Q: What does r²SCAN+rVV10 give for V_S (q = 0) in Pb2ZrS4 in Pbam, No. 55?
A: The change in total cell magnetization due to one vacancy is 0.00 μ_B.

Q: What does DFT (r2SCAN) give for V_O (q = 0) in Ag5Ga6O12 in Pmmn, No. 59?
A: The change in total cell magnetization due to one vacancy is 0.00 μ_B.

Task: estimate the DFT (r2SCAN) result for V_Ba (q = 0) in BaPtSn in Pnma, No. 62.
Answer: change in total cell magnetization due to one vacancy 0.00 μ_B

Q: What does r²SCAN+rVV10 give for a neutral Zn vacancy in CaZnO2 in Pnma?
A: The change in total cell magnetization due to one vacancy is 1.5 μ_B.

Q: What does r²SCAN+rVV10 give for V_Ag (q = 0) in Ag2Ga2Te3S in C2, No. 5?
A: The change in total cell magnetization due to one vacancy is 0.00 μ_B.

Task: estimate the r²SCAN+rVV10 result for V_Se (q = 0) in AgInTeSe in I2_12_12_1, No. 24.
Answer: change in total cell magnetization due to one vacancy 0.00 μ_B

Q: What does r²SCAN+rVV10 give for a neutral Bi vacancy in Cs2Au3Bi5 in Ibam?
A: The change in total cell magnetization due to one vacancy is 0.00 μ_B.

Task: estimate the DFT (r2SCAN) result for a neutral Cd vacancy in CaCd2As2 in P-3m1.
Answer: change in total cell magnetization due to one vacancy 0.00 μ_B

Task: estimate the DFT (r2SCAN) result for V_O (q = 0) in Li2Si2O5 (LS2) in Pbcn, No. 60.
Answer: change in total cell magnetization due to one vacancy 0.00 μ_B

Q: What does DFT (r2SCAN) give for Vac_V (q = 0) in RbTl3Cr2V2Cl12 in Pm, No. 6?
A: The change in total cell magnetization due to one vacancy is 1 μ_B.